Simulation summary

Calculations on Ba11(CN2)2N6 [P42/mnm] with r2SCAN yield an energy above hull (E_hull) of 29 meV atom⁻¹, an atomization energy per atom of 4.43 eV/atom and a density ρ of 5.12 g cm⁻³.

With r2SCAN+U, we obtain for NpO(PO4) [Pnma] an energy above hull (E_hull) of 48 meV atom⁻¹ and a density ρ of 5.57 g cm⁻³.

With r2SCAN+rVV10, we obtain for ordered Ga0.5Al0.5F2 [C2/m] an energy above hull (E_hull) of 136 meV atom⁻¹, an atomization energy per atom of 4.84 eV/atom and a density ρ of 3.67 g cm⁻³.

With r2SCAN, we obtain for BaYZn3GaO7 [P63mc] an energy above hull (E_hull) of 0.0 meV atom⁻¹, an atomization energy per atom of 4.97 eV/atom and a density ρ of 5.60 g cm⁻³.

With r2SCAN, we obtain for Cs2ZnRu(CN)6 [Fm-3m] an energy above hull (E_hull) of 0.0 meV atom⁻¹, an atomization energy per atom of 5.47 eV/atom and a density ρ of 3.28 g cm⁻³.

Calculations on NiCoGeO4 [P4122] with r2SCAN+U yield an energy above hull (E_hull) of 0.0 meV atom⁻¹ and a density ρ of 5.86 g cm⁻³.

With r2SCAN+U, we obtain for BiUTiO6 [P-31c] an energy above hull (E_hull) of 49 meV atom⁻¹ and a density ρ of 7.77 g cm⁻³.

With r2SCAN, we obtain for Ra2Pt3O8 [C2/m] an energy above hull (E_hull) of 54 meV atom⁻¹, an atomization energy per atom of 4.66 eV/atom, a density ρ of 9.32 g cm⁻³ and a formation energy per atom including spin-orbit coupling of -1.401 eV/atom.

Calculations on C15H18N4O3 [P21] with r2SCAN+rVV10 yield an energy above hull (E_hull) of 256 meV atom⁻¹, an atomization energy per atom of 4.77 eV/atom and a density ρ of 1.44 g cm⁻³.

With r2SCAN+rVV10, we obtain for Sr2HfS4 [Pbam] an energy above hull (E_hull) of 30 meV atom⁻¹, an atomization energy per atom of 5.47 eV/atom, a density ρ of 4.64 g cm⁻³ and a formation energy per atom including spin-orbit coupling of -2.196 eV/atom.

Calculations on Tl2SrMnF6 [Pmmn] with r2SCAN+U yield an energy above hull (E_hull) of 56 meV atom⁻¹, a density ρ of 6.13 g cm⁻³ and a formation energy per atom including spin-orbit coupling of -2.851 eV/atom.

With r2SCAN+U, we obtain for Na2VF6 [C2/m] an energy above hull (E_hull) of 19 meV atom⁻¹ and a density ρ of 3.10 g cm⁻³.

Calculations on Tl2NpPuSe4 [P2/m] with r2SCAN+rVV10 yield an energy above hull (E_hull) of 0.0 meV atom⁻¹, an atomization energy per atom of 4.40 eV/atom and a density ρ of 8.35 g cm⁻³.

With r2SCAN, we obtain for Rb3KSb2O5 [Cm] an energy above hull (E_hull) of 13 meV atom⁻¹, an atomization energy per atom of 3.68 eV/atom, a density ρ of 4.00 g cm⁻³ and a formation energy per atom including spin-orbit coupling of -1.640 eV/atom.

Calculations on C26H22Bi2Br6S4 [P-1] with r2SCAN+rVV10 yield an energy above hull (E_hull) of 176 meV atom⁻¹, an atomization energy per atom of 4.69 eV/atom, a density ρ of 2.78 g cm⁻³ and a formation energy per atom including spin-orbit coupling of -0.039 eV/atom.

With r2SCAN+rVV10, we obtain for Cs2NaTlAs2 [Ibam] an energy above hull (E_hull) of 0.0 meV atom⁻¹, an atomization energy per atom of 2.41 eV/atom, a density ρ of 5.31 g cm⁻³ and a formation energy per atom including spin-orbit coupling of -0.550 eV/atom.

With r2SCAN+rVV10, we obtain for LaAg3Se3 [R-3] an energy above hull (E_hull) of 34 meV atom⁻¹, an atomization energy per atom of 4.02 eV/atom and a density ρ of 6.75 g cm⁻³.

With r2SCAN+rVV10, we obtain for C8H10FeN4O6S2 [P-1] an energy above hull (E_hull) of 129 meV atom⁻¹, an atomization energy per atom of 4.82 eV/atom and a density ρ of 2.08 g cm⁻³.

Calculations on Ni5(SeO3)4Br2 [P-1] with r2SCAN+U yield an energy above hull (E_hull) of 0.0 meV atom⁻¹ and a density ρ of 4.72 g cm⁻³.

With r2SCAN+rVV10, we obtain for Sr6As2PCl3 [C2/m] an energy above hull (E_hull) of 20 meV atom⁻¹, an atomization energy per atom of 4.09 eV/atom and a density ρ of 3.72 g cm⁻³.

With r2SCAN+U, we obtain for Rb3Fe(PO4)2 [C2/m] an energy above hull (E_hull) of 0.0 meV atom⁻¹ and a density ρ of 4.08 g cm⁻³.

Calculations on C15H6F3NO6S [P-1] with r2SCAN+rVV10 yield an energy above hull (E_hull) of 316 meV atom⁻¹, an atomization energy per atom of 5.39 eV/atom and a density ρ of 1.85 g cm⁻³.

With r2SCAN+rVV10, we obtain for Tl2GeTeO6 [R3] an energy above hull (E_hull) of 0.0 meV atom⁻¹, an atomization energy per atom of 4.17 eV/atom, a density ρ of 7.15 g cm⁻³ and a formation energy per atom including spin-orbit coupling of -1.291 eV/atom.

Calculations on tetragonal Rb2KScF6 with r2SCAN yield an energy above hull (E_hull) of 0.0 meV atom⁻¹, an atomization energy per atom of 4.73 eV/atom and a density ρ of 3.38 g cm⁻³.